First-principles data

| Crystal | Space group | System | Theory | Result |
|---|---|---|---|---|
| Sr2SiH | P21/m | - | DFT-r2SCAN | average volume per atom 25.5 Å³/atom |
| β-dimagnesium silicide | - | -0.5% isotropic strain within the (110) plane | DFT-PBEsol | lowest zone-center optical phonon frequency (negative if imaginary) 259.3 cm^-1 |